TiCuO2 (No. 160) / r²SCAN / unit cell volume (hexagonal axes) 120.8 Å³ / number of atoms in the cell 12
Mo (Im-3m) / r²SCAN / unit cell volume (2 atoms) 31.27 Å³ / volume per atom 15.63 Å³
scheelite zirconium germanate / r²SCAN / unit cell volume 251.5 Å³ / number of atoms in the cell 24
Ge6TeS2Se3 (Cm) / PBE / unit cell volume 620.6 Å³ / number of formula units Z 2
CaSr4O5 (No. 12) / r²SCAN / unit cell volume 329.8 Å³ / number of formula units Z 2 / volume per atom 16.49 Å³
GeCl2F3I (No. 64) / LDA (remark: doubtful: it relaxed to a cell whose proportions differ from the given one's by over 8%) / unit cell volume 1116 Å³ / number of atoms in the cell 56
α-manganese(II) sulfate / r²SCAN / unit cell volume 289.7 Å³ / number of atoms in the cell 24
vacancy-ordered double perovskite cesium tin(IV) chloride (No. 225) / BLYP / unit cell volume 1339 Å³ / number of formula units Z 4